Calculated properties

formula	space group	functional	result
Rb2AsOF5	I4mm	SevenNet-l3i5 (machine-learned potential)	unit-cell volume 342.4 Å³; number of formula units Z 2
MgCN<sub>2</sub>	R-3m	TM	volume of the unit cell (hexagonal axes, 12 atoms) 128.8 Å³
Pb<sub>4</sub>SeS<sub>2</sub>Te	C2/m	PET-MAD-S 1.6 (machine-learned potential)	volume of the conventional unit cell 471.0 Å³; number of formula units Z 2; volume per atom 29.44 Å³
AgBiF<sub>4</sub>	I4<sub>1</sub>/amd	CAM-B3LYP	unit cell volume 369.5 Å³; number of atoms in the cell 24
Zn<sub>2</sub>SSe	F-43m	PBE	unit cell volume 1399 Å³; number of formula units Z 16; volume per atom 21.85 Å³
Se<sub>2</sub>S<sub>7</sub>	C2	r2SCAN+rVV10	volume of the unit cell 1611 Å³; number of formula units Z 6
Ca<sub>3</sub>Mn<sub>2</sub>Ge<sub>3</sub>O<sub>12</sub> garnet	I4<sub>1</sub>/a	r2SCAN+U	unit cell volume 1878 Å³; number of atoms in the cell 160
Sb<sub>2</sub>S<sub>3</sub>	P2<sub>1</sub>/m	LDA	unit cell volume 235.5 Å³; number of formula units Z 2
K<sub>2</sub>Na<sub>2</sub>TlHg<sub>2</sub>VS<sub>8</sub>	P222	r2SCAN+rVV10	cell volume V (Z = 1) 414.4 Å³; volume per atom 25.90 Å³
Al4B2N2AsP3	P1	r2SCAN	unit cell volume 170.7 Å³; number of formula units Z 1
Cd<sub>6</sub>MgMnS<sub>4</sub>Se<sub>4</sub>	P2/m	PET-OMat-S (machine-learned potential)	cell volume (Z = 1) 343.1 Å³; volume per atom 21.44 Å³
BaSn4O2(BO3)2	P-1	r2SCAN	cell volume (60 atoms) 1151 Å³; volume per atom 19.19 Å³
AgCuHgSiSe<sub>4</sub>	I-4	PBEsol	volume of the unit cell 375.9 Å³; number of atoms in the cell 16
SrNi2(PO4)2·2H2O	C2/m	r2SCAN+U	unit-cell volume 361.8 Å³; number of formula units Z 2
NbRu<sub>5</sub>CoAl<sub>5</sub>	I-4m2	PBEsol	unit cell volume (24 atoms) 319.3 Å³; volume per atom 13.31 Å³
BaGe<sub>2</sub>NbN<sub>5</sub>	P2<sub>1</sub>/c	r2SCAN	unit cell volume 1117 Å³; number of atoms in the cell 72
LiSr<sub>6</sub>Cu<sub>2</sub>O<sub>9</sub>	Immm	r2SCAN+U	unit-cell volume (Z = 2) 519.5 Å³; volume per atom 14.43 Å³
HfZr<sub>3</sub>Ir<sub>4</sub>As<sub>4</sub>	P-43m	BEEF-vdW	volume of the conventional unit cell 234.2 Å³; number of atoms in the cell 12
Sr7BePt8F48	R-3	r2SCAN0	unit cell volume (hexagonal axes) 2890 Å³; number of formula units Z 3
TaIrGa<sub>5</sub>	P4/mmm	LDA	volume of the unit cell 111.2 Å³; number of formula units Z 1
Y<sub>3</sub>GaO<sub>6</sub>	Ia-3	r2SCAN	volume of the unit cell (80 atoms) 1090 Å³
Cu<sub>2</sub>FeGaTe<sub>4</sub>	P-4m2	r2SCAN+rVV10	conventional cell volume 201.4 Å³; number of atoms in the cell 8; volume per atom 25.17 Å³
Fe2BO4	Pnma	r2SCAN	conventional cell volume (Z = 4) 259.6 Å³; volume per atom 9.270 Å³
Ca2Pd4InSn	P-3m1	r2SCAN+SOC	unit cell volume 165.0 Å³; number of formula units Z 1